We ran GGA-PBE on Sc$_{3}$H$_{2}$CO (space group R3m) and found that its crystal density is 3.63 g/cm³, its energy above the convex hull of competing phases is 37 meV atom⁻¹, its E$_{coh}$ is 5.32 eV atom⁻¹ and its electronic DOS g(E$_{F}$) is 0.27 per eV per atom. We ran r²SCAN on SnO$_{5}$S (space group C2/c) and found that its crystal density is 4.15 g/cm³ and its E$_{coh}$ is 4.43 eV atom⁻¹. We ran GGA-PBEsol on wurtzite gallium nitride (space group P6$_{3}$mc) (-2.25% (0001) biaxial strain) and found that its wavenumber of the lowest-lying optical phonon at the Brillouin zone centre (negative if imaginary) is 132.4 cm-1, its lattice thermal conductivity (κ$_{xx}$ + κ$_{yy}$ + κ$_{zz}$)/3 at 300 K is 263.1 W/(m·K), its κ$_{ph}$(300 K) perpendicular to the c axis is 264.1 W/(m·K), its lattice thermal conductivity κ$_{L}$ along c at 300 K is 261.1 W/(m·K) and its directionally averaged lattice thermal conductivity at 300 K without isotope scattering is 350.4 W/(m·K). In experiments on GaN (P63mc), the thermal conductivity is 2 W/(cm K) (single crystal, 1e+18 carriers per cm³, in the basal plane, 298 K, n-type, laser flash) and the thermal conductivity is 2 W/(cm K) (single crystal, 1e+18 carriers per cm³, along c, 298 K, n-type, laser flash). In experiments on unstrained GaN (wurtzite, P63mc), the thermal conductivity is 2 W/(cm K). When HgCd$_{2}$SSe$_{2}$ (space group I-4m2) is calculated with GGA-PBEsol, the unit cell dimension a is 4.264 angstrom, the lattice parameter c is 18.02 angstrom, the crystal density is 6.239 g/cm³ and the mean nearest-neighbour (NN) spacing is 2.591 angstrom. When the thallium gold selenide TlAuSe$_{2}$ (space group P4/mbm) is calculated with HSE, the formation energy from the elements is -0.2 eV atom⁻¹. We ran GGA-PBE on the (100) face of intermetallic Y$_{2}$Tc (space group I4/mcm) and found that its workfunction is 2.4 eV. When TaRh3H (space group Pm-3m) is calculated with r²SCAN, the formation energy from the elements is -0.5 eV atom⁻¹. When a sheet of rhombohedral graphite (C) (space group R-3m) (2 layers) is calculated with rev-vdW-DF2, the cleaving energy is 0.4 J m⁻².